HSE06 run on Zn3Se2S (space group Cc) finished: unit cell volume = 529.0 Å³, number of formula units Z = 4
PBE run on K2HgTe2 (space group Ibam) finished: unit cell volume = 804.6 Å³, number of formula units Z = 4
Buckingham (force field) run on fluorite titania finished: unit cell volume = 111.0 Å³, number of atoms in the cell = 12, volume per atom = 9.252 Å³
r2SCANh run on Ca3AsCl3 (space group Pm-3m) finished: unit cell volume = 189.5 Å³, number of atoms in the cell = 7
PBEsol run on Cs2NaMoF6 (space group Fm-3m) finished: unit cell volume (40 atoms) = 681.4 Å³
r2SCAN+U+rVV10 run on Ni2PdSnO5 (space group C2/c) finished: unit cell volume = 779.8 Å³, number of formula units Z = 8
r²SCAN run on Dy6Ni16Si7 (space group Fm-3m) finished: unit cell volume = 1665 Å³, number of atoms in the cell = 116
BEEF-vdW run on Ba3SrTaNbO9 (space group P3m1) finished: unit cell volume (15 atoms) = 243.5 Å³, volume per atom = 16.23 Å³